Calculated properties

## orthorhombic lithium orthothioborate (Li3BS3) (Pnma), vacancy on the sulfur sublattice (VS), site 4c at 0.3 0.25 0.16
r²SCAN with HSE06 band edges results
number of unpaired electrons in the +2 charge state: 0.00
number of unpaired electrons in the +1 charge state: 1
number of unpaired electrons in the 0 charge state: 0.00

## monoclinic CuGa3Hf2 (Cm)
r2SCAN meta-GGA results
elastic stiffness constant C46: -5.4 GPa

## NbB(010)/PtS(101)
r²SCAN+rVV10 results
shortest distance across the interface: 2.45 Å
interfacial dipole: -1.07 eV

## monoclinic BeKTe3V (P2_1/m)
r²SCAN+rVV10 results
distance to the convex hull: 21 meV per atom
atomisation energy per atom: 3.58 eV per atom
mass per unit volume: 4.71 g/cm³
DFT+SOC formation energy: -0.692 eV per atom

## half-Heusler zirconium nickel stannide
PET-OMat (a learned potential that was trained on PBE), at its own relaxed structure and not DFT's results
formation energy per atom: -0.68 eV per atom

## orthorhombic AgCdCl5Rb2 (Cmc2_1)
r²SCAN+rVV10 shifted to the HSE06 gap results
real part of the refractive index for E ∥ a at 589 nm: 1.77
refractive index along the b axis at 589 nm: 1.77
refractive index along the c axis at 589 nm: 1.76

## tetragonal Co5Fe2Ni2Si (P4/mmm)
BEEF-vdW results
remark: doubtful: it includes the strain energy of another functional's geometry
formation energy per atom: -0.05 eV per atom

## monoclinic AgNaPRb (P2_1/m)
r²SCAN+rVV10 results
mean Bader basin volume V_Bader of Rb: 29.2 Å^3
mean Bader basin volume V_Bader of Na: 11.4 Å^3
mean Bader basin volume V_Bader of Ag: 28.1 Å^3
mean Bader basin volume V_Bader of P: 40.3 Å^3

## DyPd2Ge2 (I4/mmm)
r2SCAN meta-GGA results
λ: 0.53
Σλ_ν/λ for the three lowest phonon branches (ν = 1–3): 43 %
SC transition temperature with 4f magnetism ignored: 1.1 K
superconducting critical temperature Tc in anisotropic theory with 4f magnetism ignored: 1.1 K
McMillan estimate of Tc with the 4f electrons treated as non-magnetic: 1.2 K
Allen–Dynes Tc neglecting 4f magnetic moments: 1.2 K

## orthorhombic rhodium monosilicide (RhSi) (Pnma)
r²SCAN + spin-orbit coupling results
remark: The undoped crystal's own electrons and holes change the coefficient by 10 μV/K or more up to 10²¹ per cm³ at 300 K, up to 10²¹ at 600 K and up to 10²¹ at 900 K, and the second set's often at heavier doping and lower temperature too. Those values, of which some even have their sign reversed, hang on the overlap, and on giving electrons and holes the same relaxation time. HSE06 gives these bands no gap
σ/τ (undoped, 300 K): 120 ×10¹⁸ per Ω m s
σ/τ (undoped, 600 K): 120 ×10¹⁸ per Ω m s
σ/τ (undoped, 900 K): 120 ×10¹⁸ per Ω m s

## orthorhombic Cl3KZn (Cmc2_1)
RS-DDH results
theoretical band gap: 7.33 eV

## rhombohedral AlBiO3 (R3m)
r2SCAN meta-GGA results
elastic stiffness constant C11: 306 GPa
elastic stiffness constant C12: 89.8 GPa
elastic stiffness constant C13: 31.9 GPa
elastic stiffness constant C33: 275 GPa
elastic stiffness constant C44: 40.6 GPa
elastic stiffness constant C14: -38.7 GPa

## Ca2AgSi (Fm-3m)
r2SCAN meta-GGA results
unscreened plasma energy of the conduction electrons: 4.07 eV
lowest-energy plasmon: 11.67 eV
threshold photon energy ħω_ib for interband absorption: 0.44 eV
−Re(ε)/Im(ε) at a wavelength of 633 nm: 0.02
solar absorptance at zero transmittance: 48 %
VLT (10 nm film): 30 %

## amorphous Fe63B14Co13Ti10
r2SCAN meta-GGA results
remark: a learned potential made the glass
harmonic vibrational heat capacity per unit mass at 500 K: 0.480 J/g·K
harmonic vibrational heat capacity per unit mass at 600 K: 0.487 J/g·K

## La4FeCuCo2Ge8 (Cm)
SevenNet-0 (machine-learned potential) results
average volume per atom: 19.7 Å³ per atom

## Mg2Cd3Se5 (R-3m)
r2SCAN meta-GGA results
softest optical mode frequency at q = 0 (negative if unstable): 41.18 1/cm

## rhombohedral calcium metastannate (CaSnO3) (R3c)
rigid-ion Morse (force field) results
softest optical mode frequency at q = 0 (negative if unstable): 114.8 1/cm

## tetragonal AlCuHg2S4 (I-4)
r2SCAN meta-GGA results
distance to the convex hull: 16 meV per atom
atomisation energy per atom: 3.12 eV per atom
mass per unit volume: 5.90 g/cm³
DFT+SOC formation energy: -0.596 eV per atom

## cubic Be13Tm (Fm-3c)
r2SCAN meta-GGA results
G: 133 GPa
Young's modulus: 288 GPa
Poisson ratio: 0.08
mass per unit volume: 3.65 g/cm³
bulk modulus: 115 GPa
universal anisotropy factor AU: 0.05
measured: density 3.589 g/cm³ (X-ray density)

## triclinic La[B(OH)4](SO4)·H2O (P-1)
r²SCAN+rVV10 shifted to the HSE06 gap results
direct absorption onset at α = 1 μm⁻¹: 7.87 eV
theoretical absorption onset relative to the band gap: 0.12 eV
direct absorption onset at α = 10 μm⁻¹: 8.02 eV
absorption coefficient at 589 nm from direct transitions: 0.00 per μm
limiting efficiency of a 0.5-micrometre-thick solar cell based on the direct absorption spectrum: 0.0 %

## TlCl3 (C2/m)
r²SCAN+rVV10 results
formation energy per atom: -0.94 eV per atom
measured: formation enthalpy -315 kJ/mol (monoclinic, 298 K)

## TaPd3Pt4 (I4/mmm)
r2SCAN meta-GGA results
R at λ = 450 nm: 58 %
R at λ = 550 nm: 62 %
R at λ = 633 nm: 64 %
R at λ = 650 nm: 66 %

## cubic C2ClCoNa3O6 (Fd-3)
r²SCAN+U results
G: 30.8 GPa
Young's modulus: 77.9 GPa
Poisson ratio: 0.26
mass per unit volume: 2.75 g/cm³
bulk modulus: 55.1 GPa
universal anisotropy factor AU: 0.13

## tetragonal Ba3Lu2O7 (I4/mmm), +2% biaxial strain in the (110) plane, other dimensions held
HSE06 hybrid DFT results
theoretical band gap: 0.00 eV